Calculated properties

YAlSi (P-6m2) by r²SCAN -> magnetic moment 0.00 μB/formula unit
monoclinic MgPt<sub>2</sub>Ni (C2/m) by HSE06 (remark: another spin order may be lower) -> magnetic moment 1.54 μB/formula unit
cubic Mn<sub>3</sub>Co<sub>4</sub>Ga (Im-3m) by r²SCAN -> magnetic moment 12.09 μB/formula unit
K2Zr3OF12 (R-3m) by r²SCAN -> magnetic moment 0.00 μB/formula unit
monoclinic CoTeSe (P2/m) by r²SCAN -> magnetic moment 1.00 μB/formula unit
NaSc2Ta2N5 (R-3m) by r²SCAN+rVV10 -> magnetic moment 0.00 μB/formula unit
tetragonal PtRuCuAl (P4<sub>2</sub>/mmc) by r²SCAN (remark: another spin order may be lower) -> magnetic moment 0.97 μB/formula unit
rhombohedral KNa<sub>2</sub>NpF<sub>6</sub> (R3) by r²SCAN -> magnetic moment 4.0 μB/formula unit
CuSbAs2 (I-42d) by r²SCAN+rVV10 -> magnetic moment 0.00 μB/formula unit
tetragonal CdMnTe<sub>2</sub> (P4/mmm) by PBEsol (remark: not the ground state) -> magnetic moment 4.81 μB/formula unit
rhombohedral TbBiO<sub>3</sub> (R3c) by HSE06 (remark: 4f moments left out) -> magnetic moment 0.00 μB/formula unit
1T-VCl<sub>2</sub> by rVV10 (remark: not the ground state) -> magnetic moment 3.0 μB/formula unit
HgPdCl6 (R-3c) by r²SCAN+rVV10 -> magnetic moment 0.00 μB/formula unit
tetragonal FeRh<sub>4</sub>CuGa<sub>2</sub> (P4/mmm) by MGGAC -> magnetic moment 4.92 μB/formula unit
monoclinic FePd<sub>2</sub>Ni<sub>6</sub> (C2/m) by HSE06 -> magnetic moment 9.11 μB/formula unit
rhombohedral Ta<sub>6</sub>In<sub>3</sub>C<sub>4</sub> (R-3m) by r²SCAN -> magnetic moment 0.00 μB/formula unit
rhombohedral LiOsO<sub>3</sub> (R32) by r²SCAN -> magnetic moment 0.00 μB/formula unit
monoclinic ZrSi<sub>2</sub>S<sub>6</sub> (C2/m) by vdW-DF-cx -> magnetic moment 0.00 μB/formula unit
orthorhombic Ti<sub>2</sub>N<sub>2</sub>ICl (Pmmn) by r²SCAN -> magnetic moment 0.00 μB/formula unit
trigonal Cs<sub>2</sub>MnF<sub>6</sub> (P-3m1) by HSE06 (remark: another spin order may be lower) -> magnetic moment 3.00 μB/formula unit
orthorhombic VOH<sub>3</sub> (Aem2) by LDA (remark: another spin order may be lower) -> magnetic moment 2.00 μB/formula unit
monoclinic Be<sub>2</sub>Ga<sub>2</sub>O<sub>5</sub> (C2/c) by r²SCAN -> magnetic moment 0.00 μB/formula unit
tetragonal ZrFePd<sub>2</sub> (I4/mmm) by r²SCAN (remark: another spin order may be lower) -> magnetic moment 2.65 μB/formula unit
cubic MgAl<sub>2</sub>Te<sub>4</sub> (Fd-3m) by r²SCAN+rVV10 -> magnetic moment 0.00 μB/formula unit